DFT results

r2SCAN, with a core hole gives Rh₂P in No. 225 (element: Rh) an average Rh 3d5/2 core-electron binding energy (CEBE) in the core-hole approach of 307.22 eV and a range of Rh 3d5/2 core-level binding energies across sites of 0.00 eV.

r2SCAN, with a core hole gives CsRh₂P₂ in No. 139 (element: Rh) an average Rh 3d5/2 core-electron binding energy (CEBE) in the core-hole approach of 308.05 eV and a range of Rh 3d5/2 core-level binding energies across sites of 0.00 eV.

r2SCAN, with a core hole gives LaRhP in I41md (element: Rh) an average Rh 3d5/2 core-electron binding energy (CEBE) in the core-hole approach of 306.67 eV and a range of Rh 3d5/2 core-level binding energies across sites of 0.00 eV.